Simulation summary

At the DFT-r2SCAN level, a neutral Si vacancy in Na5Tb4Si4O16F (space group I-4) (silicon chemical potential at its upper limit) shows a ΔM_tot (excluding 4f moments) of 0.0 μ_B.